DFT results

DFT (PBEsol) run on magnesium carbodiimide [R-3m], (0001) in-plane biaxial strain of +0.75% finished: V/N = 11 Å³ per atom
HSE06 hybrid DFT run on Mn7Si3O14 [P21] finished: largest absolute integrated magnetization in any Mn atomic sphere = 4.25 μ_B
r²SCAN+rVV10 run on CuClF2 [P-1] finished: E_above_hull = 92 meV per atom, cohesive energy per atom = 3.16 eV per atom, density = 3.51 g/cc
r2SCAN meta-GGA run on TaCuSi2 [P4/nmm] finished: formation enthalpy = -0.4 eV per atom
HSE06 hybrid DFT run on moly disulfide [P63/mmc], Nb at the Mo position (Nb_Mo) (remark: The perfect crystal gains by a distortion that a defect or a carrier set off in another calculation, so it is probably unstable at 0 K, and these numbers are for the undistorted form) finished: (0/−1) thermodynamic transition level above the valence band edge = 0.43 eV, (0/−1) thermodynamic transition level below the conduction band edge = 1.32 eV
r2SCAN meta-GGA run on La2NiGa7 [P-4m2] finished: N_5d(E_F) of La in states/(eV·La atom) = 0.49, N_4f(E_F) of La in states/(eV·La atom) = 0.10, N_3d(E_F) of Ni in states/(eV·Ni atom) = 0.56, N_4s(E_F) of Ga in states/(eV·Ga atom) = 0.047, N_4p(E_F) of Ga in states/(eV·Ga atom) = 0.19
r2SCAN meta-GGA run on BaPd5Bi2 [Immm] finished: ω_p = 3.48 eV, v_F,rms = 4.52 ×10⁵ m/s, interconnect figure of merit ρλ = 19.6 ×10⁻¹⁶ Ω m², lowest plasma frequency ω_p = 2.88 eV, highest plasma frequency ω_p in any direction = 4.07 eV, resistivity scaling figure of merit ρλ for the best axis = 13.5 ×10⁻¹⁶ Ω m²
r²SCAN+SOC run on HgInAlTe2Se2 [P1] finished: r2SCAN band gap with spin-orbit coupling = 1.19 eV